Simulation summary

According to r2SCAN shifted to the HSE06 gap, AgNO3 in R-3c has a direct absorption edge (α = 1 μm⁻¹) of 3.55 eV, a computed optical absorption onset relative to Eg of 0.18 eV, a direct absorption edge (α = 10 μm⁻¹) of 3.94 eV, an absorption coefficient at 589 nm from direct transitions of 0.00 per μm and an ideal solar conversion efficiency of a 0.5 micron thick PV cell without phonon-assisted absorption of 1.1 %.
According to r2SCAN+rVV10 shifted to the HSE06 gap, C7H6BNO2 in P21/c has a direct absorption edge (α = 1 μm⁻¹) of 4.61 eV, a computed optical absorption onset relative to Eg of 0.23 eV, a direct absorption edge (α = 10 μm⁻¹) of 4.65 eV, an absorption coefficient at 589 nm from direct transitions of 0.00 per μm and an ideal solar conversion efficiency of a 0.5 micron thick PV cell without phonon-assisted absorption of 0.0 %.
According to r2SCAN+rVV10 shifted to the HSE06 gap, RhBrCl2 in C2/m has a direct absorption edge (α = 1 μm⁻¹) of 2.96 eV, a computed optical absorption onset relative to Eg of 0.28 eV, a direct absorption edge (α = 10 μm⁻¹) of 3.08 eV, an absorption coefficient at 589 nm from direct transitions of 0.00 per μm and an ideal solar conversion efficiency of a 0.5 micron thick PV cell without phonon-assisted absorption of 4.7 %.
At the r2SCAN+rVV10 shifted to the HSE06 gap level, YbBrCl2 in C2/m shows a direct absorption edge (α = 1 μm⁻¹) of 2.97 eV, a computed optical absorption onset relative to Eg of 0.03 eV, a direct absorption edge (α = 10 μm⁻¹) of 3.01 eV, an absorption coefficient at 589 nm from direct transitions of 0.00 per μm and an ideal solar conversion efficiency of a 0.5 micron thick PV cell without phonon-assisted absorption of 4.9 %.
At the r2SCAN shifted to the HSE06 gap level, Ba3PuO6 in P2_1/c shows a direct absorption edge (α = 1 μm⁻¹) of 4.16 eV, a computed optical absorption onset relative to Eg of 1.29 eV, a direct absorption edge (α = 10 μm⁻¹) of 4.22 eV, an absorption coefficient at 589 nm from direct transitions of 0.00 per μm and an ideal solar conversion efficiency of a 0.5 micron thick PV cell without phonon-assisted absorption of 1.4 %.
At the r2SCAN+rVV10 shifted to the HSE06 gap level, InCl2F in Immm shows a direct absorption edge (α = 1 μm⁻¹) of 5.19 eV, a computed optical absorption onset relative to Eg of 0.42 eV, a direct absorption edge (α = 10 μm⁻¹) of 5.79 eV, an absorption coefficient at 589 nm from direct transitions of 0.00 per μm and an ideal solar conversion efficiency of a 0.5 micron thick PV cell without phonon-assisted absorption of 0.0 %.
At the r2SCAN shifted to the HSE06 gap level, K2PaF7 in C2/c shows a direct absorption edge (α = 1 μm⁻¹) of 6.41 eV, a computed optical absorption onset relative to Eg of 0.05 eV, a direct absorption edge (α = 10 μm⁻¹) of 6.65 eV, an absorption coefficient at 589 nm from direct transitions of 0.00 per μm and an ideal solar conversion efficiency of a 0.5 micron thick PV cell without phonon-assisted absorption of 0.0 %.
According to r2SCAN shifted to the HSE06 gap, Cs2Mo2O5(HAsO4)2·H2O in P-1 has a direct absorption edge (α = 1 μm⁻¹) of 5.01 eV, a computed optical absorption onset relative to Eg of 0.01 eV, a direct absorption edge (α = 10 μm⁻¹) of 5.06 eV, an absorption coefficient at 589 nm from direct transitions of 0.00 per μm and an ideal solar conversion efficiency of a 0.5 micron thick PV cell without phonon-assisted absorption of 0.0 %.